compound  space group  case  method  remark  net magnetization [Bohr magnetons per atom]
Ga$_{3}$Ir$_{4}$Ni  I4/mmm  -  r2SCAN  -  0.21
Nb2VMn3  P63/mmc  spins parallel  PBEsol  doubtful  0.17
HgS$_{2}$W  P$\bar{6}$m2  -  r2SCAN+rVV10  -  0.00
Cs$_{2}$FFeI$_{5}$Sr  Cm  -  r2SCAN+U  -  0.00